DFT results

Q: What does r2SCAN meta-GGA give for an orthorhombic Ni₃Nb(100) slab (Pmmn) (outermost layer Ni3Nb, subsurface Ni3Nb)?
A: The average surface stress (fxx + fyy)/2 (positive in tension) is 2.7 N/m.